AM05 gives Na2TlPSe4 in I-42m a unit-cell volume (16 atoms) of 459.0 Å³.

rVV10 gives 1T-NbS2 a volume of the conventional unit cell of 59.63 Å³, a number of atoms in the cell of 3 and a volume per atom of 19.88 Å³.

r2SCAN gives Li2AsPS6 in Cm a unit-cell volume (Z = 2) of 430.6 Å³.

r2SCAN+rVV10 predicts that K4Ce3DyS8 in R-3m has a conventional cell volume (hexagonal axes) of 1311 Å³ and a number of atoms in the cell of 48.

r2SCAN gives ordered Hg0.5Cd0.5S0.75Se0.25 in P3m1 a unit cell volume (8 atoms) of 212.6 Å³.

r2SCAN+rVV10 gives Y2SnSb in Cmcm a volume of the conventional unit cell (Z = 4) of 455.7 Å³ and a volume per atom of 28.48 Å³.

r2SCAN+rVV10 predicts that CaBeGe in P-6m2 has a conventional cell volume of 57.93 Å³ and a number of atoms in the cell of 3.

PBEsol gives AuInSn2 in P-6m2 a unit cell volume (8 atoms) of 203.2 Å³ and a volume per atom of 25.40 Å³.

HSE06 gives Ba3Sr3Zn2CdIn3 in Imm2 a volume of the unit cell of 851.3 Å³ and a number of formula units Z of 2.

PBEsol predicts that HgZnTe2 in P3m1 has a unit-cell volume of 127.5 Å³ and a number of formula units Z of 1.

BEEF-vdW gives Ta4Nb7Mo in I4/mmm a conventional cell volume (24 atoms) of 432.3 Å³ and a volume per atom of 18.01 Å³.

PBEsol predicts that HfZrTaO6 in Cmmm has a cell volume V of 378.4 Å³ and a number of formula units Z of 4.